Simulation summary

NdB (Cmcm) by r2SCAN+D4 => barrier to sliding 4.95 meV/Å², barrier to sliding, at the harder gap if there are two 4.95 meV/Å²